When Ta₄BaO₆ (P4/mmm, no. 123) is calculated with r²SCAN, the elastic constant (C11) is 497 GPa, the elastic constant (C12) is 106 GPa, the elastic constant (C13) is 116 GPa, the elastic constant (C33) is 339 GPa, the elastic constant (C44) is 113 GPa and the elastic constant (C66) is 135 GPa. We ran r²SCAN on Sc₅Y₂ (C2/m, no. 12) and found that its elastic constant (C46) is 1.0 GPa.